Calculations on CaLa2Pd4Ga2 in C2/m with r2SCAN yield an imaginary part of the interband dielectric function at 3 eV of 8.2 and an imaginary part of the interband dielectric function at 5 eV of 7.9. With r2SCAN, we obtain for Zr$_5$GeBi$_3$ in P6$_3$/mcm, no. 193 an imaginary part of the interband dielectric function at 3 eV of 15 and an imaginary part of the interband dielectric function at 5 eV of 13.